Formula & Symmetry & Case & Method & Remark & Result \\
\hline
Hf2NiAl3 & P63/mmc, no. 194 & - & r2SCAN meta-GGA & - & magnetic moment at the Hf site 0.34 μ_B; magnetic moment at the Ni site 0.17 μ_B \\
Ba2GaSbS5 & Pnma & (011) surface, ending in BaS over SbS2 & r²SCAN+rVV10 & - & E_surf 0.38 J m-2 \\
Ba2CaAl2P4 & C2/m, no. 12 & - & r²SCAN and r²SCAN+rVV10 & - & frequency of the highest polar LO mode 470 cm⁻¹ \\
HgGaPaBr6 & P-31c & - & r²SCAN+rVV10 & - & atomic volume 37.9 Å3/atom \\
Co5Si & Cmmm & - & r2SCAN meta-GGA & - & Js 1.47 T; P(EF) -43 % \\
TiW6Re3 & P4/nmm, no. 129 & - & r2SCAN meta-GGA & - & shear modulus G 164 GPa; E 419 GPa \\
VFe3As4 & Pm, no. 6 & - & r2SCAN meta-GGA & - & DOS at the Fermi level 0.15 per eV per atom \\
In2O3-SnO2-Ga2O3 glass (molar ratio 43.1:46.2:10.8) & - & - & r²SCAN+rVV10 & a learned potential made the glass & mass density 6.608 g/cm^3; E 111.845 GPa; average coordination number of the cations 5.552; average nearest-neighbor bond length 2.098 Å; ΔE_form -1.809 eV per atom \\
2H-WS2 & P63/mmc & Cl on S's site next to O on S's site & r2SCAN meta-GGA & - & binding energy of the complex ((Cl_S-O_S)[+] formed from Cl_S[+] + O_S[0], isolated defects minus complex) 0.08 eV; binding energy of the complex ((Cl_S-O_S)[0] formed from Cl_S[0] + O_S[0], isolated defects minus complex) 0.13 eV \\
Mn2Ga2Sn & C2/m, no. 12 & - & r2SCAN meta-GGA & - & atomic volume 17.9 Å3/atom \\
NiSi2 contact to Si(111), with segregated Be & - & - & r²SCAN with HSE06 band edges & this method failed its lab check & Schottky barrier to the conduction band 0.73 eV; Schottky barrier to the valence band 0.39 eV \\
BaSiP2 & C2/c, no. 15 & (001) surface & r2SCAN meta-GGA & - & surface ionization potential 4.40 eV \\
Sc2Mn2Ni3Ru & Fmmm, no. 69 & - & HSE06 hybrid DFT & - & atomic volume 14.7 Å3/atom \\
Cd3Sc3P3SeS2 & Cm & - & DFT-LDA & - & E_form -0.83 eV per atom \\
Ra2MnAs2 & Ibam, no. 72 & - & r²SCAN+rVV10 & - & mh* (∥ c) 0.64 m₀; a-axis hole mass mh,a 1.1 m₀; b-axis hole effective mass 2.1 m₀ \\
Ca10(PO4)6Se & P-3, no. 147 & - & r2SCAN meta-GGA & - & centre wavenumber of the strongest Raman band 950 cm⁻¹; percentage share of the strongest Raman line in the spectrum's area 36; absolute Raman scattering efficiency of the strongest line 51 ×10⁻⁹ per cm per sr; total Raman scattering efficiency S 140 ×10⁻⁹ per cm per sr; average high-frequency dielectric constant ε∞ 2.98 \\